Computed values

Q: What does r²SCAN give for TlHgTi6 [Pm-3, cubic]?
A: The unit cell volume (8 atoms) is 141.4 Å³.

Q: What does PBE give for ordered Mg0.5Zn0.5Te [P-4m2, tetragonal]?
A: The unit cell volume is 128.0 Å³ and the number of atoms in the cell is 4.

Task: estimate the PET-OMat-S (machine-learned potential) result for Cu2AgCo2 [R-3m, rhombohedral].
Answer: unit cell volume (hexagonal axes, 15 atoms) 191.1 Å³ and volume per atom 12.74 Å³

Q: What does r²SCAN+rVV10 give for MoBiSbSe5 [R3m, rhombohedral]?
A: The unit cell volume (hexagonal axes, Z = 3) is 599.5 Å³.

Task: estimate the PBE+D3 result for Be2(BO3)(OH) [Pbca].
Answer: unit cell volume 525.4 Å³ and number of formula units Z 8

Q: What does r²SCAN give for ordered CuIn0.4Ga0.5Al0.1S2 [I-4, tetragonal]?
A: The unit cell volume (80 atoms) is 1566 Å³.

Q: What does r²SCAN give for CuMn3KP3 [Pmm2, orthorhombic]?
A: The unit cell volume (8 atoms) is 151.9 Å³ and the volume per atom is 18.99 Å³.

Task: estimate the r²SCAN result for Cr2BeS4 [Fd-3m, cubic].
Answer: unit cell volume (Z = 8) 907.8 Å³

Task: estimate the LDA result for aluminum vanadate (AlVO4) [F-43m, cubic].
Answer: unit cell volume 500.5 Å³ and number of formula units Z 4

Task: estimate the PBEsol result for CsCl-type MgPd.
Answer: unit cell volume (Z = 1) 31.09 Å³

Task: estimate the PBEsol result for beta-lithium aluminide.
Answer: unit cell volume (Z = 8) 251.5 Å³

Task: estimate the r²SCAN result for K3CsH3Br [Pmmm, orthorhombic].
Answer: unit cell volume 235.6 Å³, number of formula units Z 1 and volume per atom 29.45 Å³

Task: estimate the PBE result for AlLiK4S4 [I222, orthorhombic].
Answer: unit cell volume (20 atoms) 534.6 Å³

Q: What does r²SCAN give for WC-type NbN [P-6m2]?
A: The unit cell volume is 21.72 Å³, the number of formula units Z is 1 and the volume per atom is 10.86 Å³.

Q: What does r²SCAN give for BeZnSe2 [P-4m2, tetragonal]?
A: The unit cell volume (Z = 1) is 79.48 Å³.

Q: What does rVV10 give for PtSnZrS4Se2 [Cm, monoclinic]?
A: The unit cell volume is 428.1 Å³, the number of atoms in the cell is 18 and the volume per atom is 23.78 Å³.

Task: estimate the MS-B86bl result for Fe3WSi2 [P4/mmm, tetragonal].
Answer: unit cell volume (Z = 1) 66.61 Å³ and volume per atom 11.10 Å³

Task: estimate the HSEsol result for CsRbAgBr3 [Cmcm].
Answer: unit cell volume (Z = 4) 842.6 Å³

Q: What does r²SCAN give for InZnScY [F-43m, cubic]?
A: The unit cell volume (Z = 4) is 361.5 Å³.

Q: What does r²SCAN+rVV10 give for BiTlRb2 [P21/m, monoclinic]?
A: The unit cell volume is 357.9 Å³, the number of formula units Z is 2 and the volume per atom is 44.74 Å³.

Task: estimate the PET-OMat-S (machine-learned potential) result for AlCuNi2 [Pmmn, orthorhombic].
Answer: unit cell volume (Z = 2) 92.45 Å³

Q: What does r²SCAN give for InIr4Sc5 [P4/mmm, tetragonal]?
A: The unit cell volume (Z = 1) is 180.2 Å³ and the volume per atom is 18.02 Å³.

Q: What does PBEsol give for Be3Hg2SSe4 [R3m]?
A: The unit cell volume (hexagonal axes) is 615.7 Å³, the number of atoms in the cell is 30 and the volume per atom is 20.52 Å³.

Q: What does LDA give for Al3FeTiZr [R3m, rhombohedral]?
A: The unit cell volume (hexagonal axes, Z = 3) is 270.9 Å³ and the volume per atom is 15.05 Å³.

Task: estimate the PBEsol result for Cu2NiPbO4 [P2/m] (remark: not the ground state).
Answer: unit cell volume 103.4 Å³ and number of formula units Z 1

Q: What does r²SCAN give for Sc2CuC2 [I4/mmm]?
A: The unit cell volume (Z = 2) is 132.8 Å³ and the volume per atom is 13.28 Å³.

Q: What does PBE give for TiMoN2 [R-3m, rhombohedral]?
A: The unit cell volume (hexagonal axes, 12 atoms) is 118.9 Å³.

Task: estimate the PET-MAD-S 1.6+D3(BJ) (machine-learned potential) result for Ca2SrNP [P4/mmm, tetragonal].
Answer: unit cell volume (Z = 1) 109.8 Å³ and volume per atom 21.97 Å³

Task: estimate the r²SCAN+rVV10 result for Cs3Ge2Br9 [P3m1, trigonal].
Answer: unit cell volume 467.7 Å³ and number of atoms in the cell 14

Q: What does SevenNet-l3i5 (machine-learned potential) give for CoSnO2 [Pmmm, orthorhombic] (remark: doubtful)?
A: The unit cell volume is 49.91 Å³ and the number of formula units Z is 1.

Q: What does SG4 give for SnMg2Te4 [I-42m, tetragonal]?
A: The unit cell volume is 485.4 Å³ and the number of formula units Z is 2.

Q: What does r²SCAN give for Zn3MgSi4As8 [P1, triclinic]?
A: The unit cell volume is 351.7 Å³ and the number of formula units Z is 1.